Simulation summary

* PbTl2ICl3 in Cm, no. 8: HSE unit cell volume 565.4 Å³, number of atoms in the cell 14, volume per atom 40.39 Å³
* Pb3HfO8 in Cmmm: HSE unit-cell volume 324.2 Å³, number of formula units Z 2
* SnSi2O6 in C2, no. 5: AM05 unit cell volume 245.4 Å³, number of formula units Z 2
* Pb3Ca in Pm-3m, no. 221: r²SCAN unit cell volume 119.1 Å³, number of atoms in the cell 4, volume per atom 29.79 Å³
* CuBi2O2Br3 in P4/nmm, no. 129: vdW-DF3-opt2 unit cell volume (Z = 2) 340.0 Å³
* VAsO4 in I4_1md, no. 109: r2SCAN+rVV10 unit cell volume 232.6 Å³, number of atoms in the cell 24, volume per atom 9.690 Å³
* La6MgCo2 in Immm: r²SCAN unit cell volume (36 atoms) 1060 Å³
* CH7B3O in P-1, no. 2: r2SCAN+D3(BJ) unit cell volume 229.4 Å³, number of formula units Z 2
* CIN in R3m, no. 160: LDA cell volume (hexagonal axes) 203.4 Å³, number of atoms in the cell 9
* NbZrGe2Sb2 in P4mm, no. 99: GGA-PBEsol unit cell volume 117.5 Å³, number of atoms in the cell 6
* TiLiO2 in I4_1/amd, no. 141: r²SCAN cell volume V 137.9 Å³, number of atoms in the cell 16, volume per atom 8.620 Å³
* Cd3BeTe4 in Amm2, no. 38: r²SCAN cell volume (Z = 2) 509.5 Å³